Simulation summary

Crystal  Space group  observed  Method  Bulk modulus [GPa]
Hf3ZrO8  P2, monoclinic  -  r²SCAN  182
La2GaAl  Amm2  -  r²SCAN  46
dysprosium tantalate  C2/c, monoclinic  -  r²SCAN  169
ScGaV2O8  P-1, triclinic  -  PET-OMAD-S (machine-learned potential)  127
SrLa4Se5  I4/mmm, tetragonal  -  r²SCAN+rVV10  69
SrPdGa4  Cmcm  -  r²SCAN  65
AuRhO2  R-3m  -  r²SCAN  189
YNi2GeP  I4mm, tetragonal  -  HSE  144
SrBiO2I  Cmcm, orthorhombic  -  r²SCAN  41
Fe2NiPb  F-43m, cubic  -  PET-OMat-S (machine-learned potential)  121
MgCdO2  R3m, rhombohedral  -  DFT-LDA  118
Zr3Te4  C2/m, monoclinic  -  r²SCAN+rVV10  65
Mg6S5  C2/m, monoclinic  -  PET-MAD-S 1.6+D3(BJ) (machine-learned potential)  75
Mg8Ir2Ga  C2/m, monoclinic  -  r²SCAN  65
rock-salt indium nitride  Fm-3m, cubic  bulk modulus 163 GPa (rock-salt, high-pressure phase, zero-pressure value, energy-dispersive XRD)  r²SCAN+rVV10  191
Ba4BiTe2Br  I4/mmm  -  PET-OMat-S (machine-learned potential)  25
Li3Mg22TiGe13  R3, rhombohedral  -  r²SCAN  54
BaSn2  P-3m1  -  r²SCAN+rVV10  39
Y4Pt3  I-43d, cubic  -  r²SCAN  88
CuBSeS  I212121  -  r²SCAN  109
calcium metaphosphate  P2_1/c, monoclinic  -  r²SCAN  56
Pt6ZnSb  P4/mmm, tetragonal  -  r²SCAN  224
Cd2SnSiAs4  I-42m, tetragonal  -  HSE  61
BeCdSi2As4  I-4  -  r²SCAN  75
Ga6P3As2Sb  P3m1  -  PET-MAD-S 1.6 (machine-learned potential)  68
hafnium silicate  I4_1/amd, tetragonal  -  r²SCAN  237
CoPt3Ni4  P4/mmm, tetragonal  -  SevenNet-l3i5 (machine-learned potential)  218
GaSb2Te  P4/mmm, tetragonal  -  r²SCAN+rVV10  58
Ca2Os2O7  Imm2, orthorhombic  -  r²SCAN  167
Zr2CoCuGe2  P3m1, trigonal  -  r²SCAN  148
KFe4Si3O12  P1  -  r²SCAN+U  59
OsTc7N4  R3m  -  r²SCAN  372